Calculated properties

PBEsol gives C3Ge2Si5 [R3m, rhombohedral] a cell volume V (hexagonal axes) of 404.9 Å³ and a number of atoms in the cell of 30. MACE-MPA-0 (machine-learned potential) gives CaZnOS [P63mc] a unit cell volume of 141.5 Å³ and a number of atoms in the cell of 8.